First-principles data

Within LDA, Sc3Ti2N3O4 (I-4m2) is found to have a unit-cell volume (Z = 2) of 260.3 Å³ and a volume per atom of 10.84 Å³.

Within PBEsol, orthorhombic Cs2PtCl2Br2 (Pmm2, #25) is found to have a unit cell volume of 266.4 Å³ and a number of formula units Z of 1.

hexagonal intermetallic Ti3Fe2Ga3 (P-62m, #189) was studied in HSE06, where its unit cell volume (Z = 1) equals 113.2 Å³ and its volume per atom equals 14.16 Å³.

orthorhombic intermetallic HfNi2Ru4Zn (Amm2, #38) was studied in r²SCAN+rVV10, where its conventional cell volume equals 216.3 Å³ and its number of atoms in the cell equals 16.

zinc-blende BP (F-43m) was studied in WC, where its unit cell volume (Z = 4) equals 94.21 Å³.

monoclinic iron chloride FeCl3 (Cm, #8) was studied in r²SCAN+rVV10, where its unit cell volume equals 563.5 Å³ and its number of atoms in the cell equals 24.

Within EAM (force field), orthorhombic intermetallic Ti2WPd (Immm, #71) is found to have a volume of the conventional unit cell (8 atoms) of 135.9 Å³.

hexagonal silver vanadium gallium carbide AgV4GaC2 (P-6m2, #187) was studied in N12, where its volume of the unit cell (8 atoms) equals 95.04 Å³.